First-principles data

Calculations on trigonal Nd2O3(0001) on top of rhombohedral Sr2NI(0001) with r2SCAN+rVV10 yield an ideal work of separation of 0.43 J/m^2, a d_min (film–substrate) of 3.34 Å and an interface dipole Δ of 0.10 eV.
With r2SCAN with spin–orbit coupling, we obtain for C4H6ClCuN10 (space group P2/c, #13) (remark: The undoped crystal's own electrons and holes change the coefficient by 10 μV/K or more up to 10¹⁸ per cm³ at 300 K, up to 10²⁰ at 600 K and up to 10²⁰ at 900 K, and the second set's often at heavier doping and lower temperature too. Those values hang on the gap, and on giving electrons and holes the same relaxation time. r2SCAN usually makes a gap too narrow. HSE06 gives these bands a gap of 1.34 eV; The holes are so heavy that they may hop rather than move in bands, which the calculation assumes) a thermopower S (undoped, T = 300 K) of 259 μV/K, a thermopower S (undoped, T = 600 K) of 223 μV/K and a thermopower S (undoped, T = 900 K) of 178 μV/K.
Calculations on C7Br5N (space group Pc, #7) with HSE06+D3 yield a volume of 22.6 Å3/atom.
With r2SCAN+rVV10, we obtain for AlSiAsSe (space group P3m1, #156) (absolute temperature 600 K) a lattice thermal conductivity along the a axis within a single 100 nm grain of 11 W m⁻¹ K⁻¹, an intragrain lattice thermal conductivity along b for a grain size of 100 nm of 11 W m⁻¹ K⁻¹ and a lattice contribution to the thermal conductivity along c within one grain of size 100 nm of 0.60 W m⁻¹ K⁻¹.
With r²SCAN, we obtain for Sc2TiTe4 (space group C2/m, #12) an antiferromagnetic transition temperature of 63 K, a MFA critical temperature Tc of 233 K, a ΘCW of -212 K, a total magnon bandwidth W_mag of 84 meV and a maximum magnon velocity v_max of 44 km s⁻¹.
With r2SCAN+rVV10, we obtain for C14H24N6Rb2 (space group P-1, #2) a bandgap pressure coefficient αP of -26.3 meV/GPa, a calculated slope of Eg versus the natural logarithm of volume of 0.42 eV, a calculated direct-gap volume deformation potential aV of 0.46 eV and a hydrostatic bulk modulus of 16.2 GPa.
With r²SCAN, we obtain for RhBiP (space group P21/c) a ρλ along the worst axis of 414 ×10⁻¹⁶ Ω m².
With r2SCAN+U, we obtain for CaFeSn(PO4)3 (space group R3c) (at 300 K) a median phonon group velocity (heat-carrying modes) of 3.0 km s⁻¹.
Calculations on K2SnO3 (potassium stannate) (space group Cmc2_1, #36) (spin polarisation off) with r2SCAN+rVV10 yield a D_calc of 3.94 g/cc and a cohesive energy of 4.14 eV/atom. In experiments on K2SnO3 (Pnma), the density is 3.83 g/cm³ (X-ray density, X-ray diffraction).
With r2SCAN+rVV10, we obtain for RbBaYCl6 (space group P-31c, #163) a Ba quadrupolar coupling magnitude of 39.0 MHz, a highest Ba NQR frequency of 19.5 MHz, a Vzz at the Y nucleus of 1.04 ×10²¹ V/m², a quadrupole asymmetry parameter for yttrium of 0.00, a Vzz at the Cl nucleus of 3.18 ×10²¹ V/m² and a quadrupole asymmetry parameter for chlorine of 0.79.
With r²SCAN, we obtain for LaPd2Zn2 (space group I4/mmm, #139) an average volume of lanthanum atoms by Bader partitioning of 22.1 Å3, an average volume of palladium atoms by Bader partitioning of 22.4 Å3 and an average volume of zinc atoms by Bader partitioning of 15.2 Å3.
With r2SCAN+U, we obtain for KLi2CeCl6 (space group R3, #146) a ΔHf of -2.32 eV/atom.
With r²SCAN, we obtain for BaMgAg2Ga (space group Imm2) a ΔHf of -0.25 eV/atom.
Calculations on MgVNi6 (space group P4/mmm, #123) with r²SCAN yield a spontaneous magnetization of 0.076 T and an electron spin polarisation at εF of -81 %.
With r²SCAN, we obtain for Ca3Co2Sn7 (space group Cmmm, #65) a net magnetic moment μ of 0.00 μ_B/atom.
With r2SCAN+rVV10, we obtain for Si(NH3)2F4 (space group P2_1/c, #14) a Vzz at the Si nucleus of 0.70 ×10²¹ V/m², a quadrupole asymmetry parameter for silicon of 0.76, a Vzz at the N nucleus of -3.32 ×10²¹ V/m², a quadrupole asymmetry parameter for nitrogen of 0.09, a N quadrupolar coupling magnitude of 1.64 MHz and a highest N NQR frequency of 1.27 MHz.
With r2SCAN shifted to the HSE06 gap with spin–orbit coupling, we obtain for SrTl2Po2 (space group R-3m, #166) a calculated absorption onset relative to the band gap of 0.15 eV, an optical absorption edge at 10 μm⁻¹ (direct transitions only) of 1.55 eV, an optical absorption coefficient for vertical transitions at a wavelength of 589 nm of 34 per μm and a η_max of an ideal 0.5 μm thick solar cell (direct transitions only) of 23.3 %.
With r2SCAN+rVV10, we obtain for Te2Se4 (space group P-1, #2) a bulk elastic modulus of 16 GPa.
With phonons alone in r2SCAN, at 300 K, we obtain for ScTcAl (space group Imma, #74) a conduction-electron mean free path at 300 K calculated with r2SCAN plus any correction for spin-orbit interaction of 4.7 nm and an electron-phonon resistivity ρe-ph at T = 300 K of 24.93 μΩ·cm.
With HSE06+D3(BJ), we obtain for Lu2CCl2 (space group R-3m) (+2% uniaxial strain along [1-100]) a calculated smallest valence-to-conduction band gap at the same k-point of 1.839 eV.
Calculations on KTlS (space group P2_1/m, #11) with PBEsol+D3(BJ) yield a ΔHf of -0.81 eV/atom.
Calculations on Cs2HgNp3S8 (space group R3m, #160) with r2SCAN+rVV10 yield a volume of 33.0 Å3/atom.
With r2SCAN+D3(BJ), we obtain for Sc3Pd2Cu (space group P4/mmm, #123) a calculated band-gap energy of 0.00 eV.
With r²SCAN, we obtain for Ac3Nb2N5S2 (space group I4/mmm, #139) a 2p orbital population per N atom (occupied states) of 4.0, a centroid of the occupied N 2p PDOS (E_VBM = 0) of -2.71 eV, a 3p orbital population per S atom (occupied states) of 4.5 and a centroid of the occupied S 3p PDOS (E_VBM = 0) of -2.28 eV.